DFT results

Crystal & Symmetry & Method & K_0 [GPa] \\
\hline
Cu3VS3Te & R3m & SevenNet-l3i5 (machine-learned potential) & 41 \\
tetragonal Zn₂TeS & P4̄m2, no. 115 & r²SCAN+rVV10 & 64 \\
cubic ThCoSb & F4̄3m, no. 216 & r²SCAN & 117 \\
CrB-type YSi & Cmcm, no. 63 & r²SCAN & 93 \\
Hf2PtS6 & P-3m1 & PET-OMat-S+D3(BJ) (machine-learned potential) & 46 \\
Cr3RhAs4 & P2/m & r²SCAN & 114 \\
orthorhombic CaLaSi₂ & Cmcm, no. 63 & PET-OMAD-S (machine-learned potential) & 54 \\
cubic Mn₁₇Fe₁₂ & I4̄3m, no. 217 & r²SCAN & 95 \\
UMoO6 & P21/c & r²SCAN & 18 \\
AgFeV2O7 & P-1 & r²SCAN+U & 90 \\
tetragonal BaZrCo₂ & P4/mmm, no. 123 & MACE-MPA-0 (machine-learned potential) & 69 \\
hexagonal CaIn₂Bi₂ & P6₃/mmc, no. 194 & r²SCAN+rVV10 & 38 \\
rhombohedral FeGaV₃Se₈ & R3m, no. 160 & r²SCAN & 58 \\
CdAl2SiP4 & I-42m & r²SCAN+rVV10 & 89 \\
monoclinic Y₆C₂NSe₃ & C2/m, no. 12 & r²SCAN & 108 \\
triclinic C₅H₁₀N₇NaO₂ & P1̄, no. 2 & r²SCAN+rVV10 & 22 \\
monoclinic Ca₇NbSi₂N₉ & P2₁/m, no. 11 & r²SCAN & 108 \\
hexagonal CaYRh₄Sn₂ & P6̄m2, no. 187 & r²SCAN & 87 \\
ScZn2GaAl & Imm2 & PET-OMat-S (machine-learned potential) & 80 \\
orthorhombic MgCd₂O₃ & Cmc2₁, no. 36 & r²SCAN & 111 \\
orthorhombic Na₂PbI₄ & Cmmm, no. 65 & r²SCAN+rVV10 & 15 \\
monoclinic BiSb₃O₆ & Pc, no. 7 & GGA-PBEsol & 29 \\
hexagonal Hf₃CoNi₂Al₃ & P6̄2m, no. 189 & r²SCAN & 159 \\
tetragonal CaSi₃ & I4/mmm, no. 139 & r²SCAN & 61 \\